Calculated properties

| Crystal | Space group | Case | Method | Remark | Result |
|---|---|---|---|---|---|
| Ti-Co compound Ti2Co | I4/mcm | - | DFT-PBEsol | without LO-TO splitting | highest-frequency Γ mode without LO–TO splitting 296 cm-1 |
| PbNpF6 (lead neptunium fluoride) | Fm-3m | Mössbauer signal from 237Np nuclei | DFT-r2SCAN | - | Np IS vs. NpAl2 -5 mm/s; Np quadrupole interaction eQV_zz 0.00 mm/s |
| Ba2(CN2)BrCl | Cm | - | r²SCAN+rVV10 | - | energy separation ΔE to the next valence band 0.00 eV |
| BiCu3Se3 (bismuth copper selenide) | R-3 | - | DFT-r2SCAN | - | magnitude of the Cu quadrupole coupling constant 14.4 MHz; highest-frequency Cu NQR line 8.13 MHz; Se-site Vzz -11.4 ×10²¹ V/m²; EFG asymmetry parameter η at the Se site 0.70 |
| ordered Hf0.5Zr0.5O2 | Pc | Sc–Ta complex (ScHf–TaHf), ordered alloy phase | DFT-r2SCAN | some electrons of Sc_Hf–Ta_Hf(-4) may be the host's own; some electrons of Ta_Hf(-3) may be the host's own | binding energy of the complex (positive means attraction) for Sc_Hf^- + Ta_Hf^3- → (Sc_Hf–Ta_Hf)^4- -0.24 eV |
| La2ScRhO6 (lanthanum scandium rhodium oxide) | P21/c | - | DFT-HSE06 | - | high-frequency relative permittivity 4.96; refractive index (RI) 2.23; linear birefringence 0.018; reflectivity below the band gap 0.145; electronic contribution to the polarizability 17.4 Å³ per formula unit |
| magnesium aluminate | Imma | - | DD-RSH-CAM | - | calculated smallest vertical gap relative to the band gap Eg, both from DD-RSH-CAM 0.00 eV |
| La2ZrSe5 (lanthanum zirconium selenide) | Pnma | T = 600 K | r²SCAN+rVV10 | - | κL ∥ a (within one 100 nm grain) 0.63 W m-1 K-1; phonon thermal conductivity in the b direction inside one 100 nm grain 1.1 W m-1 K-1; c-axis κph within one 100 nm crystallite 0.88 W m-1 K-1 |
| Na2BePbP2 (sodium beryllium lead phosphide) | P3m1 | - | DFT-HSE06 | - | calculated energy gap 0.87 eV |
| beta-copper(I) thiocyanate | P63mc | Cu interstitial (Cu_i), at the chemical potentials of the host's decomposition phases | r²SCAN with HSE06 band edges | - | formation energy (EF = Eg/2) 1.89 eV |
| a-Al40O60 (at.%) | - | Ir substitutional on Al (IrAl) | DFT-HSE06 | this method failed its lab check; a learned potential made the glass | σ[ε(+2/+1)] over sites, level referenced to the VBM 0.38 eV; σ[ε(+1/0)] over sites, level referenced to the VBM 0.15 eV; σ[ε(0/-1)] over sites, level referenced to the VBM 0.28 eV; σ[ε(-1/-2)] over sites, level referenced to the VBM 0.38 eV; σ[ε(0/-2)] over sites, level referenced to the VBM 0.16 eV |
| Fe-Pd compound FePd2 | I4/mmm | - | DFT-r2SCAN | - | hyperbolic spectral bandwidth Δ(ħω) 0.00 eV; mean imaginary part of the interband dielectric function from 800 to 2500 nm 28 |